[SevenNet-l3i5+D3(BJ) (machine-learned potential)] Ag1 H2 N1 (space group P-421m, #113): unit cell volume = 72.17 Å³, number of formula units Z = 2
[DFT (r2SCAN)] SrCdO2 (space group P4/mmm): unit cell volume (4 atoms) = 60.27 Å³
[DFT-PBE] BNbO4 (space group I41/amd): conventional cell volume (24 atoms) = 217.0 Å³
[DFT-PBEsol] Mg1 Si2 Sr1 Zn1 (space group P4/nmm, #129): cell volume (Z = 2) = 202.8 Å³